Computed values

Crystal, Space group, Case, Functional, Remark, Result, measured
Mg3BN3, "P4/mmm, tetragonal", +3% biaxial strain parallel to (001), HSE06, -, calculated lowest direct band-gap energy E_dir 1.303 eV; total energy per atom referenced to zero strain 15.78 meV per atom; mean in-plane stress σ_∥ (positive = tensile) 7.413 GPa, -
W3MoS4O4, Pm, -, HISS, -, calculated lowest direct band-gap energy E_dir 1.853 eV, -
InB4NAs4, "R3m, rhombohedral", +2.4% biaxial strain parallel to (10-10), HSE06, -, calculated lowest direct band-gap energy E_dir 0.634 eV; total energy per atom referenced to zero strain 16.46 meV per atom; mean in-plane stress σ_∥ (positive = tensile) 7.482 GPa, -
ZrSiS4, I41/amd, -, WC, -, calculated lowest direct band-gap energy E_dir 1.546 eV, -
ST12 Si, -, -, B1WC, -, calculated lowest direct band-gap energy E_dir 2.157 eV, "Si (phase not stated): smallest direct gap = 3.4 eV (4.2 K, at the Γ point)"
RuAsSe, P21, +1% biaxial strain in the (001) plane, PBEsol, -, calculated lowest direct band-gap energy E_dir 1.053 eV, -
Ba2HfO4, "I4/mmm, tetragonal", +1% biaxial strain parallel to (110), GW (G₀W₀@PBE), -, calculated lowest direct band-gap energy E_dir 4.894 eV, -
Pb5S2Se2Te, "R3m, rhombohedral", -, HSE06, -, calculated lowest direct band-gap energy E_dir 0.738 eV, -
Ir4P4Te3S, "R3, rhombohedral", +3% biaxial strain parallel to (0001), r2SCAN+D3(BJ), -, calculated lowest direct band-gap energy E_dir 1.481 eV, -
CsBrF2, "R-3m, rhombohedral", -, HSE06, -, calculated lowest direct band-gap energy E_dir 4.988 eV, -
CH2ClF, "P2_1, monoclinic", external pressure of 1 GPa, HSE06+D3, -, calculated lowest direct band-gap energy E_dir 8.074 eV, -
HRhSe2, "Pmn2_1, orthorhombic", -, HSE06+D3(BJ), -, calculated lowest direct band-gap energy E_dir 1.009 eV; G_VRH 32.24 GPa; Hill-averaged Young's modulus 78.25 GPa; ν_H 0.213, -
Ga2Al2As3Bi, Cmm2, -, LDA, doubtful: the gap is so narrow that the bands may be crossed or inverted, calculated lowest direct band-gap energy E_dir 0.085 eV, -
Be2Cd3Te5, "I-4m2, tetragonal", -, DD-r2SCANH+SOC, -, calculated lowest direct band-gap energy E_dir 2.245 eV, -
Cd4O3S, "I-42m, tetragonal", external pressure of 12 GPa, HISS, -, calculated lowest direct band-gap energy E_dir 2.305 eV, -
RbC2N2Br, C2/m, "-2.25% biaxial strain in the (001) plane, other dimensions held", GW (G₀W₀@HSE06), -, calculated lowest direct band-gap energy E_dir 8.794 eV, -